{"formula": "SrTeSe2", "sg": "Pm", "case": "I on Se's site, site 2c at -0.01 0.25 0.65", "xc": "DD-RSH-CAM", "(+1/0) charge transition level above the VBM [eV]": 0.97, "(+1/0) charge transition level below the CBM [eV]": 0.00}
{"formula": "Ir(001) on Si3N4(0001) (β-silicon nitride structure)", "xc": "r²SCAN+rVV10 with HSE06 band edges", "n-type Schottky barrier height [eV]": 4.23}